Computed values

At the r²SCAN level, Mg5AgIn (space group #123) shows an absorption of a small sphere in water (400 to 700 nm) of 8.6 μm²/μm³ and an absorption of a small sphere in water (700 to 1350 nm) of 2.3 μm²/μm³.

According to r²SCAN+rVV10, NaInI2 (space group #160) has an energy above hull of 57 meV/atom, a cohesive energy of 2.61 eV/atom, a density of 4.42 g/cm³ and a formation energy with spin-orbit coupling of -0.924 eV/atom.